Calculated properties

Q: What does HSE06 give for PdCuNiSn2 (#156)?
A: The cell volume V is 86.44 Å³, the number of formula units Z is 1 and the volume per atom is 17.29 Å³.

Task: estimate the HSE06 result for NbCoSi2 (#129).
Answer: cell volume V 107.6 Å³ and number of atoms in the cell 8